DFT results

- GaAlP2 (space group P-4m2, no. 115): r2SCAN meta-GGA κL along the highest-κ direction at 300 K (r2SCAN, BTE) 57.24 W m-1 K-1